According to PBEsol, Be3Hg2Zn3S8 (#156) has a unit cell volume (16 atoms) of 297.8 Å³.